First-principles data

Gd4 Mo4 O11 (Pbam), neutral $\mathrm{V_{Mo}}$ center, in the molybdenum-rich limit by r2SCAN+U => defect formation energy 1.8 eV
α-GeTe (R3m), $\mathrm{Co_{i}}$ center, at the chemical potential limit most favorable to the defect by r2SCAN+rVV10 with HSE06 band edges => formation energy with Fermi level at valence band top (charge +2) 1.77 eV, formation energy with Fermi level at valence band top (charge +1) 1.52 eV, formation energy with Fermi level at valence band top (charge 0) 1.98 eV, formation energy with Fermi level at valence band top (charge -1) 2.18 eV, formation energy with Fermi level at valence band top (charge -2) 3.22 eV
alpha-SnO (P4/nmm) by r2SCAN + SOC (remark: The undoped crystal's own electrons and holes change the coefficient by 10 μV/K or more up to 10²⁰ per cm³ at 300 K, up to 10²⁰ at 600 K and up to 10²⁰ at 900 K, and the second set's often at heavier doping and lower temperature too. Those values, of which some even have their sign reversed, hang on the gap, and on giving electrons and holes the same relaxation time. r2SCAN usually makes a gap too narrow. HSE06 gives these bands a gap of 0.27 eV) => undoped Seebeck coefficient with scattering by density of states (300 K) -153 μV/K, undoped Seebeck coefficient with scattering by density of states (600 K) -128 μV/K, undoped Seebeck coefficient with scattering by density of states (900 K) -115 μV/K
Mn3 O14 P4 (P1) by r2SCAN+U => bulk over shear modulus 1.54, longitudinal sound speed 5.04 km/s, transverse sound speed 2.97 km/s, mean sound speed 3.29 km/s, Debye temperature 407 K, minimum lattice thermal conductivity 1.1 W/(m K)
A15 V3Pd (Pm-3n), Mn substituting for Pd, 1 in 8 by DFT-HSE06 => density of states within about 0.4 eV of the Fermi level 0.762 states/eV per atom
CaBe2Ge2-type HoIr$_2$Si$_2$ by DFT-r2SCAN => bulk modulus 198 GPa
Al3 Cu2 Ni1 Sc1 Zr2 (Amm2) by DFT-r2SCAN => field gradient Vzz (Cu) -2.80 ×10²¹ V/m², field gradient's asymmetry (Cu) 0.84, quadrupole coupling size (Cu) 14.9 MHz, highest NQR line (Cu) 8.28 MHz
GaAlTe2 (Cmc21) by DD-RSH-CAM with spin-orbit coupling => computed band gap 2.6 eV